Computed values

- Co2 Cu3 Ti3 in No. 189: EAM (force field) cell volume V 115.5 Å³, number of formula units Z 1
- Ca3 Na1 O6 Sb1 in No. 167: DFT (r2SCAN) cell volume V (hexagonal axes, 66 atoms) 855.4 Å³
- Ca2 O8 Ti3 in No. 12: DFT (PBEsol) cell volume V 315.4 Å³, number of atoms in the cell 26
- tetragonal WO3 in P4/ncc: DFT (PBEsol) cell volume V 216.9 Å³, number of atoms in the cell 16, volume per atom 13.55 Å³
- Au1 Ga1 O8 Se2 in No. 12: MACE-MPA-0 (machine-learned potential) (remark: doubtful: it relaxed to a cell whose proportions differ from the given one's by over 8%) cell volume V (24 atoms) 438.0 Å³
- Be15 Ga2 Nb2 in No. 166: DFT (r2SCAN) cell volume V (hexagonal axes) 550.1 Å³, number of atoms in the cell 57
- Ge1 Os4 P3 Sr2 in No. 38: DFT (r2SCAN) cell volume V 369.6 Å³, number of atoms in the cell 20
- As2 Cd2 K1 Rb1 in No. 164: DFT (r2SCAN) cell volume V 186.0 Å³, number of atoms in the cell 6